When Pt4Au3 in #166 is calculated with r2SCAN, the cell parameter a is 2.820 Å and the unit-cell edge length c is 49.43 Å.